Calculations on F-43m CuCl(110) on Fm-3m Mg2Ge(110) with r2SCAN+rVV10 yield a work of separation of 1.19 J/m², a shortest nearest-neighbor distance across the interface of 2.32 Å and an interface dipole Δ of 0.03 eV.

With r2SCAN+rVV10, we obtain for Os(0001) on Hf-ended HfB2(0001) (aluminium diboride structure) a work of separation of 5.92 J/m², a W_ad (capped at 2γ_metal) of 5.92 J/m², a contact angle of 51 deg and an interfacial distance of 2.42 Å.

With r2SCAN+rVV10, we obtain for the Fm-3m CsF (100)/R-3m RbSmS2 (0001) interface a work of separation of 0.349 J/m², a shortest nearest-neighbor distance across the interface of 2.56 Å and an interface dipole Δ of 1.50 eV.

Calculations on the C2/m NbSb2 (10-1)/P63/mmc Cr2AlC (0001) interface with r2SCAN+rVV10 yield a work of separation of 2.76 J/m², a shortest nearest-neighbor distance across the interface of 2.47 Å and a ΔΦ (NbSb2 relative to Cr2AlC) of 0.185 eV.